Q: What does r²SCAN give for Y₄GeCSb (Cmcm)?
A: The unscreened plasma energy of free electrons is 2.39 eV, the least unscreened plasma energy over polarisations is 2.33 eV, the lowest plasmon is 14.48 eV, the sunlight absorbed by an opaque piece is 58 %, the daylight through a 10 nm film is 34 % and the width of hyperbolic range is 0.00 eV.

Task: estimate the r²SCAN result for NiAuF (Pmn2₁).
Answer: plasma frequency 2.49 eV, rms Fermi velocity 3.51 ×10⁵ m/s, resistivity times mean free path 30.9 ×10⁻¹⁶ Ω m², lowest plasma frequency 0.78 eV, highest plasma frequency 3.62 eV and resistivity times mean free path along best axis 13.8 ×10⁻¹⁶ Ω m²

Task: estimate the r2SCAN+U result for MgNiSi2O6 (C2/c).
Answer: magnetic moment 0.0 μB/atom

Q: What does r²SCAN give for Zr₄CuInN₂ (P-6m2)?
A: The interband ε2 (3 eV) is 14 and the interband ε2 (5 eV) is 8.3.

Q: What does r²SCAN give for MgMn5Rh6 (Immm)?
A: The largest spin moment within a sphere is 3.86 μB.

Task: estimate the r²SCAN result for K₄Pa₃Si₄O₁₇ (C2/m).
Answer: magnetic moment 0.0 μB/atom

Q: What does derived from HSE06, and from the study of self-trapping (r2SCAN, with the carrier's self-interaction removed), with any spin-orbit correction give for CsGaOF₂ (Pbcm)?
A: The computed band gap, with any spin-orbit shift, less the depth of the self-trapped hole's level is 2.94 eV.

Task: estimate the HSE06 with spin–orbit coupling result for holes in BaCaGe (Pnma).
Answer: Seebeck coefficient at 600 K (doping 1e+18 per cm³) 611 μV/K, Seebeck coefficient at 600 K (doping 1e+19 per cm³) 479 μV/K, Seebeck coefficient at 600 K (doping 1e+20 per cm³) 283 μV/K and Seebeck coefficient at 600 K (doping 1e+21 per cm³) 116 μV/K

Q: What does HSE06 with spin–orbit coupling give for SbSiSe₃ (R-3)?
A: The undoped Seebeck coefficient (a, 600 K) is -569 μV/K, the undoped Seebeck coefficient (a, 900 K) is -340 μV/K, the undoped Seebeck coefficient (c, 600 K) is 314 μV/K and the undoped Seebeck coefficient (c, 900 K) is 284 μV/K.

Q: What does r²SCAN give for a neutral arsenic antisite on the magnesium site in Mg₂Ir₅B₂As (P4/mbm) (40-atom cell)?
A: The density of states within about 0.4 eV of the Fermi level is 0.272 states/eV per atom.

Task: estimate the r²SCAN result for Cu2InBS4 (I-4) (remark: signs depend on the cell's orientation).
Answer: second-harmonic coefficient (d31) -49.7 pm/V and second-harmonic coefficient (d14) -0.61 pm/V

Q: What does r2SCAN+rVV10 with independent particles and HSE06's gap, at long wavelengths give for CsSb₂S₄ (P-1)?
A: The long-wave birefringence by independent particles is 0.368 and the long-wave refractive index by independent particles is 2.69.